Computed values

[MACE-MPA-0 (machine-learned potential)] Ag₂Li₂Cl₃Br (Pmm2): cell volume (8 atoms) = 166.6 Å³
[TPSS] Cs2PtC2 (P-3m1): volume of the unit cell = 149.1 Å³, number of atoms in the cell = 5, volume per atom = 29.83 Å³
[SevenNet-l3i5 (machine-learned potential)] cesium hexafluoroaurate (R-3): unit cell volume (hexagonal axes, Z = 3) = 462.9 Å³
[r²SCAN] Rh₂CuGe (Fm-3m): conventional cell volume = 208.8 Å³, number of formula units Z = 4, volume per atom = 13.05 Å³
[rev-vdW-DF2] tin tetrachloride (P-43m) (remark: doubtful: two programs disagree under rev-vdW-DF2): unit cell volume (5 atoms) = 149.6 Å³
[SG4] FrRbSe₃S (Cm): unit-cell volume (Z = 2) = 389.5 Å³
[r²SCAN] RbKAgP (P2₁/m): unit cell volume = 237.4 Å³, number of formula units Z = 2, volume per atom = 29.67 Å³
[r²SCAN] Ca₆Sn₃S₁₀ (I-4m2): conventional cell volume (Z = 2) = 928.7 Å³
[PET-MAD-S 1.6 (machine-learned potential)] MgBeH₂F₂ (C2): unit-cell volume = 168.9 Å³, number of atoms in the cell = 12
[r²SCAN] In₂Al₃GaAs₄Sb₂ (Cm): unit cell volume = 641.7 Å³, number of atoms in the cell = 24
[GGA-PBEsol] Mg₃ZnW₄N₈ (C2/m): cell volume (32 atoms) = 309.7 Å³
[SevenNet-l3i5 (machine-learned potential)] Ir₃WO₈ (Immm): conventional cell volume = 271.2 Å³, number of formula units Z = 2